[BEEF-vdW] NbTaMo7 (Fmm2): cell volume V (Z = 4) = 588.4 Å³, volume per atom = 16.35 Å³
[DFT-r2SCAN] Li2Al2SSe3 (#5): conventional cell volume = 356.8 Å³, number of formula units Z = 2
[r2SCAN+rVV10] AgCuBrCl2 (#2): unit cell volume = 219.7 Å³, number of formula units Z = 2
[SevenNet-l3i5 (machine-learned potential)] LaScPt2O8 (#2) (remark: doubtful: it relaxed to a cell whose proportions differ from the given one's by over 8%): unit-cell volume = 169.8 Å³, number of formula units Z = 1
[DFT-r2SCAN] K2NbRuO6 (Fm-3m): unit-cell volume (40 atoms) = 486.4 Å³
[B3PW91] CuInSSe (#24): volume of the conventional unit cell (Z = 4) = 372.1 Å³
[DFT-HSE06] RbSrSb (#129): unit cell volume (Z = 2) = 277.0 Å³
[r2SCAN+rVV10] Ag3SAt (P21): unit cell volume = 248.0 Å³, number of formula units Z = 2, volume per atom = 24.80 Å³
[DFT-r2SCAN] ScPt2Al (#51): conventional cell volume = 253.9 Å³, number of formula units Z = 4, volume per atom = 15.87 Å³
[PET-OMAD-S (machine-learned potential)] ordered Sr0.5Ca0.5F2 (#123): cell volume = 87.43 Å³, number of atoms in the cell = 6
[PET-OMAD-S (machine-learned potential)] TiS (#187): unit-cell volume = 28.60 Å³, number of atoms in the cell = 2
[PET-OMat-S (machine-learned potential)] AuAgZn6 (#166): unit cell volume (hexagonal axes, 24 atoms) = 374.6 Å³, volume per atom = 15.61 Å³
[GFN1-xTB (tight binding)] SnSiGe2 (#8): volume of the conventional unit cell = 213.0 Å³, number of formula units Z = 2
[DFT-r2SCAN] Cs5GdO4 (#82): cell volume V (20 atoms) = 680.8 Å³, volume per atom = 34.04 Å³
[DFT-PBE] Mg3Zn5SSe7 (#6): unit cell volume = 389.5 Å³, number of formula units Z = 1
[DFT-r2SCAN] KNa2Al3F12 (#5): unit cell volume (36 atoms) = 505.8 Å³
[WC] TiRuTe (#216): cell volume = 229.0 Å³, number of formula units Z = 4
[DFT-HSE06] UPt4Sn (#216): unit cell volume = 436.6 Å³, number of atoms in the cell = 24
[r2SCAN+D3(BJ)-ATM] AlHfTaO6 (#102): cell volume V = 197.4 Å³, number of atoms in the cell = 18, volume per atom = 10.97 Å³
[SevenNet-0 (machine-learned potential)] In3GaSb4 (P-43m): cell volume = 279.3 Å³, number of atoms in the cell = 8
[DFT-r2SCAN] Sc4Pd5Zn (#123): volume of the unit cell = 170.8 Å³, number of atoms in the cell = 10
[r2SCAN+D3(BJ)-ATM] SbSeBr (#11): conventional cell volume = 186.2 Å³, number of atoms in the cell = 6
[DFT (LDA)] MoNiSi (F-43m): volume of the conventional unit cell = 165.8 Å³, number of atoms in the cell = 12
[DFT-PBEsol] TiNb2Mn (#71): volume of the conventional unit cell = 122.4 Å³, number of formula units Z = 2, volume per atom = 15.30 Å³